First-principles data

GFN1-xTB (tight binding) predicts that tetragonal In7P5As2 [I-4m2] (+1.5% (100) biaxial strain) has an elastic strain energy of 3.725 meV atom⁻¹ and a mean in-plane normal stress in the tension-positive convention of 1.500 GPa.
PET-OMat-S+D3(BJ) (machine-learned potential) predicts that monoclinic AgNiI4 [C2] (shear strain of +3% between the [010] and [100] directions) (remark: doubtful) has an elastic strain energy of 0.753 meV atom⁻¹ and a σ_shear of 0.247 GPa.